Computed values

- Sn2Ge2SeTe3 in Cm, #8: HSE06 calculated bandgap 0.5 eV
- germanium(IV) oxide in I-42d, #122: r²SCAN average on-site IFC (Ge) 612 N/m, average on-site IFC (O) 315 N/m
- rutile tin(IV) oxide, niobium-for-tin substitution: HSE06 (remark: further charges may be stable) transition level ε(1+/0) measured down from the CBM 0.03 eV
- SrCaSe2 in R-3m, (10-14) surface, ending in SrCaSe2 over SrCaSe2, from the bulk band edges: r2SCAN+rVV10 surface EA 2.3 eV
- ScCoGa5 intermetallic in P4/mmm, #123: r²SCAN (remark: metallic, and in good metals electrons carry most of the heat) Pugh ratio (K/G) 1.74, longitudinal sound velocity 5.22 km/s, transverse sound velocity 2.98 km/s, average acoustic velocity 3.31 km/s, Debye temperature 393 K, amorphous limit of the lattice thermal conductivity 0.99 W m⁻¹ K⁻¹
- Po2Te3 in R-3m, #166: r2SCAN+rVV10 atomic volume 34 Å³ per atom
- LaPtPO in P4/nmm, #129: r²SCAN average QTAIM atomic volume of La 19.5 Å³, average QTAIM atomic volume of Pt 20.0 Å³, average QTAIM atomic volume of P 19.1 Å³, average QTAIM atomic volume of O 13.8 Å³
- barium ruthenium boride (BaRu4B4) in P4_2/n, #86, Mössbauer signal from 99Ru nuclei: r²SCAN Ru IS vs. Ru metal -0.16 mm/s, Mössbauer quadrupole coupling of ruthenium 0.62 mm/s, electric field gradient V_zz at Ru 7.94 ×10²¹ V/m², EFG asymmetry parameter η at the Ru site 0.80